r2SCAN+rVV10 predicts that orthorhombic Cs$_{2}$NiSb$_{2}$ (space group Cmmm, orthorhombic) (remark: the magnetic order is undecided) has a total magnetic moment per formula unit of 0.00 μB.
r2SCAN meta-GGA gives tetragonal Ti$_{2}$VPd$_{12}$ (space group I4/m, tetragonal) (remark: another spin order may be lower) a magnetic moment per formula unit of 2.82 μB.